First-principles data

crystal	symmetry	method	result
V3Cu11Sb2	P4mm	LDA	cell volume V 198.9 Å³; number of atoms in the cell 16
Ni5Ta	Cmmm, no. 65	HISS	cell volume V (12 atoms) 135.9 Å³; volume per atom 11.33 Å³
AlBAs2	Pmn21, no. 31	r²SCAN+D3(BJ)+SOC	cell volume V 142.0 Å³; number of formula units Z 2
AlCl3	R-3	r²SCAN+D3(BJ)	cell volume V (hexagonal axes, 24 atoms) 531.3 Å³
K3NaCe3S8	R-3m	r²SCAN+rVV10	cell volume V (hexagonal axes) 1250 Å³; number of atoms in the cell 45
Mo5Ti3	Im-3m, no. 229	GGA-PBEsol	cell volume V 243.7 Å³; number of formula units Z 2
NiCu2Zn3	P4/mmm	GGA-PBEsol	cell volume V (Z = 1) 72.54 Å³; volume per atom 12.09 Å³
In3PAs2	I-4m2, no. 119	GGA-PBE	cell volume V (12 atoms) 342.3 Å³; volume per atom 28.52 Å³
GaIn2P2As	C2, no. 5	GGA-PBEsol	cell volume V 584.2 Å³; number of formula units Z 4; volume per atom 24.34 Å³
Ga2BaB2O7	Cmcm, no. 63	SevenNet-l3i5 (machine-learned potential)	cell volume V (48 atoms) 618.7 Å³
Au2PdCs4H12	P4/mmm, no. 123	r²SCAN+rVV10	cell volume V (Z = 1) 352.8 Å³; volume per atom 18.57 Å³
ZnCdS2	P4/mmm, no. 123	N12	cell volume V (4 atoms) 71.77 Å³
Cu2Rb2OSe	Amm2, no. 38	MACE-MPA-0 (machine-learned potential)	cell volume V (Z = 2) 346.5 Å³
ZrNbMo2Si2	Pmn21	r²SCAN+SOC	cell volume V (Z = 2) 193.7 Å³
HgLiCsF6	P312, no. 149	GGA-PBEsol	cell volume V (9 atoms) 167.2 Å³
NbRuN2	P4/mmm, no. 123	PET-MAD-S 1.6 (machine-learned potential)	cell volume V 41.06 Å³; number of formula units Z 1
Ni2GeSi	Pm, no. 6	GGA-PBE	cell volume V 151.0 Å³; number of formula units Z 3; volume per atom 12.58 Å³
Zn10Au3PdMg2	Cm, no. 8	GGA-PBEsol	cell volume V 499.9 Å³; number of formula units Z 2
FeZrCa2O6	Fm-3m, no. 225	PET-OMat-S (machine-learned potential)	cell volume V 502.7 Å³; number of formula units Z 4
CsCd4Sb3	Cmcm	r²SCAN+rVV10	cell volume V (Z = 4) 1007 Å³
CaGeO3 perovskite	Pnma, no. 62	r²SCAN+D3	cell volume V (Z = 4) 205.2 Å³
epsilon-Ti2N	P42/mnm, no. 136	GGA-PBEsol	cell volume V (6 atoms) 72.18 Å³
Al2TcTi	Fm-3m, no. 225	r²SCAN	cell volume V 236.0 Å³; number of atoms in the cell 16; volume per atom 14.75 Å³
AuCuF4	C2/m, no. 12	HSE06+D3(BJ)	cell volume V 164.9 Å³; number of formula units Z 2
TiZrSe2Te2	P3m1, no. 156	r²SCAN+D3(BJ)	cell volume V 158.9 Å³; number of formula units Z 1
Mg2KCsP2	P4mm, no. 99	PET-OMat-S+D3(BJ) (machine-learned potential)	cell volume V (6 atoms) 158.4 Å³
Sr3N2	P-3m1, no. 164	LDA	cell volume V 117.5 Å³; number of atoms in the cell 5; volume per atom 23.49 Å³
2H-SiC	-	PET-MAD-S 1.6 (machine-learned potential)	cell volume V 41.49 Å³; number of formula units Z 2; volume per atom 10.37 Å³
SnFe10Pb3O20	C2/m, no. 12	r²SCAN+U	cell volume V 943.2 Å³; number of atoms in the cell 68; volume per atom 13.87 Å³
Pt2Hf7N6	P-3m1	r²SCAN	cell volume V (Z = 1) 193.4 Å³
Al2IrRhMn2Ti2	P-4m2, no. 115	r²SCAN	cell volume V 110.6 Å³; number of atoms in the cell 8; volume per atom 13.83 Å³
Pt5WP	P4/mmm, no. 123	r²SCAN	cell volume V 107.5 Å³; number of atoms in the cell 7